Simulation summary

| Formula | Space group | Case | Method | Remark | Result | experimental value |
|---|---|---|---|---|---|---|
| Ra2AcBiO6 | R-3, No. 148 | - | DFT-r2SCAN | - | electron mass (in the ab plane) 0.48 m_e; electron mass (along c) 0.51 m_e | - |
| NbPtAl | P63/mmc | - | DFT-r2SCAN | - | colour CIELAB (L*) 83; colour CIELAB (a*) -1; colour CIELAB (b*) 4; colour CIELAB (C*) 4 | - |
| Sn2Ge2SeTe3 | Cm, No. 8 | +1.5% shear, axes [010] and [001] | DFT-r2SCAN | - | energy relative to the unstrained cell 0.603 meV/atom; shear stress 0.432 GPa | - |
| Ra3CaPb2O6 | P-3m1, No. 164 | - | DFT-r2SCAN | - | field gradient Vzz (Ca) -1.06 ×10²¹ V/m²; field gradient's asymmetry (Ca) 0.00; quadrupole coupling size (Ca) 1.05 MHz; highest NQR line (Ca) 0.225 MHz; field gradient Vzz (Pb) -44.0 ×10²¹ V/m²; field gradient's asymmetry (Pb) 0.00 | - |
| Ti2TaSe6 | P-31m, No. 162 | - | r2SCAN+rVV10 | - | mean Bader charge (Ti) 1.67 e; mean Bader charge (Ta) 1.86 e; mean Bader charge (Se) -0.87 e | - |
| Cd3ZnTe4 | P-43m, No. 215 | interstitial tellurium diffusion, path: the easiest | r2SCAN+rVV10 on a learned potential's paths | - | migration barrier 0.30 eV | - |
| RuRh2 | P-3m1 | - | vdW-DF2 | - | density of states within about 0.2 eV of the Fermi level 1.327 states/eV per atom; mean Fermi velocity 4.642 10⁵ m/s | - |
| TaFePtPd | I-4m2 | +1% biaxial strain in the (001) plane | DFT-PBEsol | - | volume 14.4 Å³ per atom | - |
| CaSiB | P-6m2, No. 187 | - | DFT-r2SCAN | - | plasma frequency 4.73 eV; rms Fermi velocity 6.64 ×10⁵ m/s; resistivity times mean free path 15.1 ×10⁻¹⁶ Ω m²; lowest plasma frequency 4.16 eV; highest plasma frequency 4.99 eV; resistivity times mean free path along best axis 13.6 ×10⁻¹⁶ Ω m² | - |
| Mg2CoNb2O8 | C2/c, No. 15 | - | r2SCAN+U | - | hole mass (along b) 4.6 m_e; hole mass (at 3° from c) 5.6 m_e | - |
| TbPtC2 | Amm2, No. 38 | -2% axial strain in the [100] direction | DFT-PBEsol | - | longest distance from C to its first shell of neighbours 1.375 Å; mean transverse strain 0.215 % | - |
| anatase titanium(IV) oxide | - | - | LAK | - | theoretical band gap 2.68 eV | band gap = 3.2 eV (anatase, bulk) |
| P-3m1 CaZn2As2(10-11) on F-43m InP(110), fit 3 | - | - | r2SCAN+rVV10 | - | work of separation 0.537 J/m²; shortest distance across 2.36 Å; interface dipole -0.642 eV | - |
| C16H12BrMnN2O3S | P-1 | - | r2SCAN+rVV10 | - | mean Bader basin volume (N) 12.0 Å³; mean Bader basin volume (H) 6.4 Å³; mean Bader basin volume (Mn) 8.3 Å³; mean Bader basin volume (C) 10.4 Å³; mean Bader basin volume (O) 20.6 Å³; mean Bader basin volume (S) 25.0 Å³ | - |
| Ba3ThSe5S2 | Imm2, No. 44 | thorium monovacancy, in the growth regime where the defect forms most readily | r2SCAN+rVV10 with HSE06 band edges | further charges may be stable | formation energy with Fermi level at valence band top (charge -2) 5.88 eV; formation energy with Fermi level at valence band top (charge -3) 7.53 eV; formation energy with Fermi level at valence band top (charge -4) 9.26 eV | - |
| TiNbCN(110) | I41md, No. 109 | 7.7-Å-thick slab | DFT-r2SCAN | - | work function 3.40 eV | - |
| Fe2Rh4GaAl | P4/mmm, No. 123 | - | DFT-r2SCAN | - | plasma frequency 4.40 eV; rms Fermi velocity 3.12 ×10⁵ m/s; resistivity times mean free path 15.1 ×10⁻¹⁶ Ω m²; lowest plasma frequency 4.29 eV; highest plasma frequency 4.45 eV; resistivity times mean free path along best axis 13.9 ×10⁻¹⁶ Ω m² | - |
| SiGe | P-6m2, No. 187 | - | optB88-vdW | - | elastic constant C33 173.6 GPa; elastic constant C44 43.38 GPa; Poisson's ratio (Hill average) 0.193; Vickers hardness (empirical estimate) 8.237 GPa; longitudinal speed of sound in a polycrystal 6.165 km/s; transverse speed of sound in a polycrystal 3.803 km/s | - |
| Ti3Ni | P4/mmm, No. 123 | - | r2SCAN+rVV10 | - | density of states within about 0.4 eV of the Fermi level 1.113 states/eV per atom | - |
| ScPt2Ga4 | R-3m, No. 166 | - | rVV10 | - | formation energy -0.68 eV per atom | - |
| BaSrRhCu | R3m | - | r2SCAN+rVV10 | - | resistivity times mean free path along worst axis 54.5 ×10⁻¹⁶ Ω m² | - |
| monazite-type cerous phosphate | - | - | r2SCAN+U | - | other spins edge below the valence band top 2.43 eV; other spins edge above the conduction band bottom 0.87 eV | - |
| La5ScMg2 | I4/mmm, No. 139 | - | DFT-r2SCAN | - | resistivity times mean free path along worst axis 24.7 ×10⁻¹⁶ Ω m² | - |
| Y2NiRhO6 | P21/c, No. 14 | at a temperature of 300 K | r2SCAN+U | - | cubic forces at classical thermal displacements percent of harmonic 16; four phonon percent of heat carrying phonons scattering 10; tunnelling percent of conductivity 7 | - |